Calculations on the La-Au-Sn compound LaAuSn [#186] with r²SCAN (remark: only rough, in a semimetal) yield a ratio of the second-greatest to the greatest of the three principal plasma energies of 1.
With r²SCAN, we obtain for Ga2VO4 [Imma] (wavelength: 633, thickness: 10) (remark: only rough, in a semimetal) a ratio of the second-greatest to the greatest of the three principal plasma energies of 0.90.
Calculations on Sr4Bi3Te [Im-3m] with r2SCAN+rVV10 yield a ratio of the second-greatest to the greatest of the three principal plasma energies of 1, a share of sunlight that a flat surface absorbs of 50 %, a transmittance of daylight through a film 10 nm thick of 65 %, a plasmonic quality −ε1/ε2 at 633 nm of 0.00, a reflectance at 633 nm of 23 % and a contrast of the reflectance between polarisations at 633 nm of 0 points.